[r2SCAN] Cu5RhZr6 [No. 65]: Zr 4d PDOS at EF (states/eV/Zr atom) = 1.09, Rh 4d PDOS at EF (states/eV/Rh atom) = 0.31, Cu 3d PDOS at EF (states/eV/Cu atom) = 0.17
[r2SCAN] InCo2La2 [No. 65]: La 5d PDOS at EF (states/eV/La atom) = 0.43, La 4f PDOS at EF (states/eV/La atom) = 0.063, Co 3d PDOS at EF (states/eV/Co atom) = 0.26, In 5s PDOS at EF (states/eV/In atom) = 0.025, In 5p PDOS at EF (states/eV/In atom) = 0.53
[r2SCAN] Pd6Sr2SiB [No. 166]: Sr 4d PDOS at EF (states/eV/Sr atom) = 0.24, Pd 4d PDOS at EF (states/eV/Pd atom) = 0.19, Si 3p PDOS at EF (states/eV/Si atom) = 0.57, B 2p PDOS at EF (states/eV/B atom) = 0.61
[r2SCAN] ZnWNbTi [No. 99]: Ti 3d PDOS at EF (states/eV/Ti atom) = 0.86, Nb 4d PDOS at EF (states/eV/Nb atom) = 1.12, W 5d PDOS at EF (states/eV/W atom) = 0.76, Zn 3d PDOS at EF (states/eV/Zn atom) = 0.023
[r2SCAN] trogtalite (CoSe2): Co 3d PDOS at EF (states/eV/Co atom) = 0.33, Se 4p PDOS at EF (states/eV/Se atom) = 0.21
[r2SCAN] AlAg3Sc4 [No. 123]: Sc 3d PDOS at EF (states/eV/Sc atom) = 0.89, Ag 4d PDOS at EF (states/eV/Ag atom) = 0.077, Al 3p PDOS at EF (states/eV/Al atom) = 0.26
[r2SCAN] BiSnIn6 [No. 123]: In 5s PDOS at EF (states/eV/In atom) = 0.15, In 5p PDOS at EF (states/eV/In atom) = 0.24, Sn 5s PDOS at EF (states/eV/Sn atom) = 0.068, Sn 5p PDOS at EF (states/eV/Sn atom) = 0.56, Bi 6s PDOS at EF (states/eV/Bi atom) = 0.038, Bi 6p PDOS at EF (states/eV/Bi atom) = 0.48
[r2SCAN] VPd9Zn2 [P4/mmm]: V 3d PDOS at EF (states/eV/V atom) = 1.11, Pd 4d PDOS at EF (states/eV/Pd atom) = 0.85, Zn 3d PDOS at EF (states/eV/Zn atom) = 0.010
[r2SCAN+rVV10] HfPuCl6 [No. 12]: Pu 6d PDOS at EF (states/eV/Pu atom) = 0.077, Pu 5f PDOS at EF (states/eV/Pu atom) = 0.96, Hf 5d PDOS at EF (states/eV/Hf atom) = 0.37, Cl 3p PDOS at EF (states/eV/Cl atom) = 0.016
[r2SCAN] Zn5Ge [No. 65]: Zn 3d PDOS at EF (states/eV/Zn atom) = 0.009, Ge 4s PDOS at EF (states/eV/Ge atom) = 0.040, Ge 4p PDOS at EF (states/eV/Ge atom) = 0.37
[r2SCAN] CrRuIr4 [C2/m]: Cr 3d PDOS at EF (states/eV/Cr atom) = 0.81, Ru 4d PDOS at EF (states/eV/Ru atom) = 0.82, Ir 5d PDOS at EF (states/eV/Ir atom) = 0.87
[r2SCAN] Cu12Al3Si [P4/mmm]: Cu 3d PDOS at EF (states/eV/Cu atom) = 0.096, Al 3p PDOS at EF (states/eV/Al atom) = 0.46, Si 3p PDOS at EF (states/eV/Si atom) = 0.48
[r2SCAN+rVV10] MgY3Sr3S8 [No. 166]: Sr 4d PDOS at EF (states/eV/Sr atom) = 0.32, Y 4d PDOS at EF (states/eV/Y atom) = 0.57, S 3p PDOS at EF (states/eV/S atom) = 0.022
[r2SCAN] CoZrSc [No. 8]: Sc 3d PDOS at EF (states/eV/Sc atom) = 0.79, Zr 4d PDOS at EF (states/eV/Zr atom) = 0.91, Co 3d PDOS at EF (states/eV/Co atom) = 0.39
[r2SCAN] CrS2 [Fd-3m]: Cr 3d PDOS at EF (states/eV/Cr atom) = 1.01, S 3p PDOS at EF (states/eV/S atom) = 0.67
[r2SCAN] GaPt2CaGe [No. 129]: Ca 3d PDOS at EF (states/eV/Ca atom) = 0.38, Pt 5d PDOS at EF (states/eV/Pt atom) = 0.26, Ga 4s PDOS at EF (states/eV/Ga atom) = 0.072, Ga 4p PDOS at EF (states/eV/Ga atom) = 0.40, Ge 4s PDOS at EF (states/eV/Ge atom) = 0.061, Ge 4p PDOS at EF (states/eV/Ge atom) = 0.41
[r2SCAN] Mo4NbHf [No. 65]: Hf 5d PDOS at EF (states/eV/Hf atom) = 0.39, Nb 4d PDOS at EF (states/eV/Nb atom) = 0.44, Mo 4d PDOS at EF (states/eV/Mo atom) = 0.36
[r2SCAN] Ba4Ge2O [P21/m]: Ba 5d PDOS at EF (states/eV/Ba atom) = 0.15, Ge 4s PDOS at EF (states/eV/Ge atom) = 0.010, Ge 4p PDOS at EF (states/eV/Ge atom) = 0.12, O 2p PDOS at EF (states/eV/O atom) = 0.012
[r2SCAN] In2Ag7Sr3 [No. 166]: Sr 4d PDOS at EF (states/eV/Sr atom) = 0.80, Ag 4d PDOS at EF (states/eV/Ag atom) = 0.062, In 5s PDOS at EF (states/eV/In atom) = 0.11, In 5p PDOS at EF (states/eV/In atom) = 0.48
[r2SCAN+rVV10] Y4TeSe3 [No. 221]: Y 4d PDOS at EF (states/eV/Y atom) = 0.86, Te 5s PDOS at EF (states/eV/Te atom) = 0.010, Te 5p PDOS at EF (states/eV/Te atom) = 0.085, Se 4p PDOS at EF (states/eV/Se atom) = 0.085
[r2SCAN] Mo5V6Nb [No. 65]: Nb 4d PDOS at EF (states/eV/Nb atom) = 0.84, V 3d PDOS at EF (states/eV/V atom) = 0.86, Mo 4d PDOS at EF (states/eV/Mo atom) = 0.55
[r2SCAN] Ir4La2GeAs3 [No. 115]: As 4p PDOS at EF (states/eV/As atom) = 0.28
[r2SCAN] Zn6RhMg [No. 191]: Rh 4d PDOS at EF (states/eV/Rh atom) = 0.70, Zn 3d PDOS at EF (states/eV/Zn atom) = 0.007
[r2SCAN] Ni7Zr4Ge6 [No. 229]: Zr 4d PDOS at EF (states/eV/Zr atom) = 0.97, Ni 3d PDOS at EF (states/eV/Ni atom) = 0.88, Ge 4s PDOS at EF (states/eV/Ge atom) = 0.027, Ge 4p PDOS at EF (states/eV/Ge atom) = 0.30
[r2SCAN+rVV10] Pt2ThKSb2 [No. 164]: Th 6d PDOS at EF (states/eV/Th atom) = 0.32, Th 5f PDOS at EF (states/eV/Th atom) = 0.15, Pt 5d PDOS at EF (states/eV/Pt atom) = 0.18, Sb 5s PDOS at EF (states/eV/Sb atom) = 0.010, Sb 5p PDOS at EF (states/eV/Sb atom) = 0.37
[r2SCAN] ZrCo2Ge [No. 225]: Co 3d PDOS at EF (states/eV/Co atom) = 0.15, Zr 4d PDOS at EF (states/eV/Zr atom) = 0.25, Ge 4s PDOS at EF (states/eV/Ge atom) = 0.006, Ge 4p PDOS at EF (states/eV/Ge atom) = 0.10
[r2SCAN] CuMg3Ca4 [No. 123]: Ca 3d PDOS at EF (states/eV/Ca atom) = 0.85, Cu 3d PDOS at EF (states/eV/Cu atom) = 0.063
[r2SCAN] WV2 [No. 227]: V 3d PDOS at EF (states/eV/V atom) = 0.48, W 5d PDOS at EF (states/eV/W atom) = 0.36
[r2SCAN] Cu9SrSi2 [No. 141]: Sr 4d PDOS at EF (states/eV/Sr atom) = 0.54, Cu 3d PDOS at EF (states/eV/Cu atom) = 0.14, Si 3p PDOS at EF (states/eV/Si atom) = 0.70
[r2SCAN] CuPd4Y5 [No. 123]: Y 4d PDOS at EF (states/eV/Y atom) = 0.72, Pd 4d PDOS at EF (states/eV/Pd atom) = 0.19, Cu 3d PDOS at EF (states/eV/Cu atom) = 0.11
[r2SCAN] Zn2Pt4MgGe [No. 123]: Pt 5d PDOS at EF (states/eV/Pt atom) = 0.20, Zn 3d PDOS at EF (states/eV/Zn atom) = 0.006, Ge 4s PDOS at EF (states/eV/Ge atom) = 0.074, Ge 4p PDOS at EF (states/eV/Ge atom) = 0.35
[r2SCAN] CuRhSrAs2 [No. 119]: Sr 4d PDOS at EF (states/eV/Sr atom) = 0.43, Rh 4d PDOS at EF (states/eV/Rh atom) = 1.01, Cu 3d PDOS at EF (states/eV/Cu atom) = 0.26, As 4s PDOS at EF (states/eV/As atom) = 0.041, As 4p PDOS at EF (states/eV/As atom) = 0.57